Computed values

r2SCAN predicts that Mg$_{7}$S$_{2}$Se$_{2}$Te$_{3}$ (C2/m) has a wavenumber of the lowest-lying optical phonon at the Brillouin zone centre (negative if imaginary) of 21.68 1/cm.
r2SCAN predicts that BaNiCuSb$_{2}$ (I$\bar{4}$m2) has a resistivity–mean free path product along the worst axis of 29.1 ×10⁻¹⁶ Ω m².
PBEsol gives GaB$_{2}$N$_{2}$P (I$\bar{4}$m2) (under 9 GPa) a wavenumber of the lowest-lying optical phonon at the Brillouin zone centre (negative if imaginary) of 223.4 1/cm, a directionally averaged lattice thermal conductivity κ$_{L}$ at room temperature of 84.72 W/m·K, a lattice thermal conductivity perpendicular to the c axis at room temperature of 98.67 W/m·K and an isotopically pure lattice thermal conductivity κ$_{pure}$ at room temperature, averaged over x, y and z of 91.66 W/m·K.
r2SCAN+U predicts that Mn$_{2}$SiO$_{5}$ (Pnnm) has an electron DOS effective mass of 15 m_e, an effective density of states in the conduction band at room temperature of 1.4e+21 cm^-3, a spacing of the two lowest conduction bands in the spin channel of the CBM of 0.00 eV, an effective hole mass of 2.7 m_e, a density of states effective mass of holes of 2.5 m_e and a N$_{v}$ at room temperature of 9.8e+19 cm^-3.